Task: estimate the r2SCAN+D4 result for orthorhombic trichloroisocyanuric acid (C3O3N3Cl3) (Pbcn).
Answer: volume 15.8 Å³/atom